Calculated properties

- non-crystalline H43Si57 (ρ = 2.102 g/cm³): r2SCAN with HSE06's shift (remark: a learned potential made the glass; this method failed a lab check: refractive index) refractive index at 633 nm 3.273
- hafnium tungsten nitride (Hf3WN4) (Pm-3m), non-spin-polarized: DFT (r2SCAN) formation energy -1.36 eV per atom
- potassium actinium palladium oxide (KAcPdO3) (C2/m): hybrid DFT (HSE06) computed least direct gap 2.46 eV, computed band gap with spin-orbit coupling 1.97 eV, computed least direct gap with spin-orbit coupling 2.45 eV
- C13H14Cl2CoN2 (Imm2): r2SCAN+rVV10 vibrational free energy (50 K) 213 meV/atom, vibrational free energy (100 K) 211 meV/atom, vibrational free energy (200 K) 206 meV/atom, vibrational free energy (298 K) 197 meV/atom, vibrational free energy (600 K) 150 meV/atom, vibrational free energy (1000 K) 52 meV/atom
- ScInB2O6 (R-3): DFT (r2SCAN) lattice thermal conductivity along a at 300 K by the Boltzmann equation in r2SCAN 14.70 W/(m K), lattice thermal conductivity along b at 300 K by the Boltzmann equation in r2SCAN 14.70 W/(m K), lattice thermal conductivity along c at 300 K by the Boltzmann equation in r2SCAN 12.65 W/(m K), free path beyond which half of the heat is carried at 300 K by the Boltzmann equation in r2SCAN 56.7 nm, mean lattice thermal conductivity with one isotope of each element at 300 K by the Boltzmann equation in r2SCAN 14.18 W/(m K), share of the heat-carrying phonons' scattering that is by four-phonon collisions at 300 K by the Boltzmann equation in r2SCAN 3.6 %
- TiK2GeS5 (Cmc21): r2SCAN+rVV10 electron mass (along a) 0.74 m_e, electron mass (along c) 13 m_e, electron mass (along b) 43 m_e
- C16H20O2S (P-1): r2SCAN+rVV10 formation energy -0.14 eV per atom
- fluorite-type NiSi2, Be incorporated on the Ni sublattice (BeNi), 1 out of 8: hybrid DFT (HSE06) density of states within about 0.4 eV of the Fermi level 0.232 states/eV per atom
- Rb2SeSO5 (P1): GW (G0W0@HSE06) computed band gap 7.39 eV
- non-crystalline Ge45Se37Sb18: r2SCAN+rVV10 (remark: a learned potential made the glass; this method failed its lab check; its conductivities tend to be low) Allen-Feldman thermal conductivity at 300 K 0.194 W/(m K), thermal diffusivity at 300 K 0.133 mm²/s
- a-W64Ta24Cu12: DFT (r2SCAN) (remark: a learned potential made the glass; this method failed its lab check) total thermal conductivity at 300 K 5.57 W/(m K), electronic thermal conductivity at 300 K 4.98 W/(m K), vibrational thermal conductivity at 300 K 0.59 W/(m K)
- tetragonal FePt(100) on a cubic BP(110) substrate: r2SCAN+rVV10 (remark: this method failed a lab check: work of separation) work of separation 3.29 J/m²
- LiScPo2 (P-3m1): r2SCAN+rVV10 shifted to the HSE06 gap refractive index at long wavelengths 3.26, electronic permittivity 10.6, refractive index at 589 nm 3.99, birefringence at long wavelengths 0.274, birefringence at 589 nm 0.393, onset of direct absorption at 1 per μm 1.74 eV
- Ge (Fd-3m), Sn migration by the interstitial mechanism, diamond-cubic, charge +2: hybrid DFT (HSE06) migration barrier (in all three dimensions) 1.35 eV
- SrPdTeO6 (P312), electrons: HSE06 with spin–orbit coupling highest power factor over relaxation time (300 K) 14 ×10¹⁰ W/(m K² s), highest power factor over relaxation time (600 K) 27 ×10¹⁰ W/(m K² s), highest power factor over relaxation time (900 K) 30 ×10¹⁰ W/(m K² s)
- La2IrSn2 intermetallic (C2/m): DFT (r2SCAN) states at Fermi level with spin-orbit coupling 0.69 per eV per atom